{"compound": "rutile TiO2", "space_group": "P42/mnm", "method": "PBEsol", "unit-cell volume (Z = 2) [Å³]": 62.11}
{"compound": "SrCa5O6", "space_group": "C2/m", "method": "r2SCAN", "unit-cell volume [Å³]": 343.9, "number of atoms in the cell": 24}
{"compound": "Pr3AsSe2", "space_group": "P-3m1", "method": "r2SCAN", "unit-cell volume [Å³]": 166.3, "number of atoms in the cell": 6}
{"compound": "Cd₂SnS₂Te", "space_group": "P3m1, no. 156", "method": "PBEsol", "unit-cell volume (Z = 1) [Å³]": 138.7}
{"compound": "Ru(CO)6(BF4)2", "space_group": "I4/m", "method": "r2SCAN+rVV10", "unit-cell volume (Z = 2) [Å³]": 575.0}
{"compound": "IrAgZn₄", "space_group": "C2/m, no. 12", "method": "r2SCAN", "unit-cell volume (Z = 2) [Å³]": 172.4}
{"compound": "HfTaNbC3", "space_group": "I4mm", "method": "SevenNet-l3i5 (machine-learned potential)", "unit-cell volume (12 atoms) [Å³]": 141.1}
{"compound": "IrRhZnAl", "space_group": "P-43m", "method": "PBEsol", "unit-cell volume (Z = 4) [Å³]": 211.5}
{"compound": "BaSrCd₂", "space_group": "R3m, no. 160", "method": "PBEsol", "unit-cell volume (hexagonal axes) [Å³]": 478.6, "number of formula units Z": 3}
{"compound": "MnFe₂Ni₉", "space_group": "Cmmm, no. 65", "method": "PBEsol", "unit-cell volume [Å³]": 256.6, "number of formula units Z": 2}
{"compound": "BiSbO₄", "space_group": "P4̄m2, no. 115", "method": "PBE", "unit-cell volume (6 atoms) [Å³]": 79.79}
{"compound": "Al3PAs2", "space_group": "I-4m2", "method": "r2SCAN", "unit-cell volume (Z = 2) [Å³]": 264.4}
{"compound": "PbCd₄S₅", "space_group": "R3m, no. 160", "method": "r2SCAN", "unit-cell volume (hexagonal axes) [Å³]": 815.2, "number of atoms in the cell": 30, "volume per atom [Å³]": 27.17}
{"compound": "PdTiNi2Ge2", "space_group": "P-6m2", "method": "PBEsol", "unit-cell volume (Z = 1) [Å³]": 81.26, "volume per atom [Å³]": 13.54}
{"compound": "ZrSe₂", "space_group": "P4₂/nmc, no. 137", "method": "PBE", "unit-cell volume [Å³]": 146.5, "number of atoms in the cell": 6}
{"compound": "ScSe", "space_group": "P63/mmc", "method": "r2SCAN", "unit-cell volume (4 atoms) [Å³]": 82.76}
{"compound": "YTiN₂", "space_group": "R3̄m, no. 166", "method": "MS-PBEl", "unit-cell volume (hexagonal axes, Z = 3) [Å³]": 142.1}
{"compound": "HfZrGe₂As₂", "space_group": "P4mm, no. 99", "method": "PET-OMAD-S (machine-learned potential)", "unit-cell volume [Å³]": 109.3, "number of formula units Z": 1}
{"compound": "Ni₂Zn", "space_group": "Pnma, no. 62", "method": "r2SCAN", "unit-cell volume [Å³]": 134.0, "number of formula units Z": 4}
{"compound": "pyrochlore Tl₂Pt₂O₇", "method": "r2SCAN", "unit-cell volume [Å³]": 1058, "number of formula units Z": 8}
{"compound": "KV₂S₂O", "space_group": "P4/mmm, no. 123", "method": "r2SCAN", "unit-cell volume (6 atoms) [Å³]": 108.7, "volume per atom [Å³]": 18.11}
{"compound": "layered hexagonal AlN", "space_group": "P63/mmc", "method": "PBE", "unit-cell volume (Z = 2) [Å³]": 39.98}
{"compound": "tetragonal RbCrF3 perovskite", "space_group": "I4/mcm", "method": "r2SCAN+U", "unit-cell volume [Å³]": 307.0, "number of formula units Z": 4}
{"compound": "SnSeTe", "space_group": "P63mc", "method": "PBE+D3(BJ)", "unit-cell volume [Å³]": 164.2, "number of atoms in the cell": 6}